Sc2TeSe (P-6m2) by r²SCAN -> DOS(EF) 0.59 per eV per atom
Sc₂ZrRu₃Si₃ (Amm2) by r²SCAN -> DOS(EF) 0.28 per eV per atom
Mg₄RhPt (C2/m) by r²SCAN -> DOS(EF) 0.28 per eV per atom
La₆RuIrPt₂ (R3) by r²SCAN -> DOS(EF) 0.67 per eV per atom
KCePdSe₃ (P2₁/m) by r2SCAN+rVV10 -> DOS(EF) 0.26 per eV per atom
BaPt₃As (Cmcm) by r²SCAN -> DOS(EF) 0.49 per eV per atom
SrNi₂AsN (Cmcm) by r²SCAN -> DOS(EF) 0.45 per eV per atom
Rh₆Ga₅Al (Immm) by r²SCAN -> DOS(EF) 0.31 per eV per atom
Ca₂ScHfBi₄ (P2/m) by r2SCAN+rVV10 -> DOS(EF) 0.25 per eV per atom
Ta₄FeCu (P4/mcc) by r²SCAN -> DOS(EF) 0.79 per eV per atom
CaAu₅Zn (I-4m2) by r²SCAN -> DOS(EF) 0.30 per eV per atom
SrFeCoSi2 (I-4m2) by r²SCAN -> DOS(EF) 0.41 per eV per atom
Y₃IrAu₂Zn₃ (P-62m) by r²SCAN -> DOS(EF) 0.78 per eV per atom
TiTaSe₄ (P2/m) by r2SCAN+rVV10 -> DOS(EF) 0.37 per eV per atom
Hf₂Ni₇ (C2/m) by r²SCAN -> DOS(EF) 0.79 per eV per atom
Y₂TiSi₂ (P4/mbm) by r²SCAN -> DOS(EF) 0.44 per eV per atom
Pd₂CuZn₃Al₃ (P-62m) by r²SCAN -> DOS(EF) 0.25 per eV per atom
RhIrZn4Ge2 (P-6m2) by r²SCAN -> DOS(EF) 0.18 per eV per atom
Y₂Pt₃P (Fmmm) by r²SCAN -> DOS(EF) 0.29 per eV per atom
Pd₇AuAs₂ (I4/mmm) by r²SCAN -> DOS(EF) 0.51 per eV per atom
YCo₄Al (F-43m) by r²SCAN -> DOS(EF) 1.12 per eV per atom
BaPd₆In₄ (P-6m2) by r²SCAN -> DOS(EF) 0.41 per eV per atom
La₄Pt₃Cu (Pmm2) by r²SCAN -> DOS(EF) 0.81 per eV per atom
Sc₄TiAs₅ (I4/m) by r²SCAN -> DOS(EF) 0.28 per eV per atom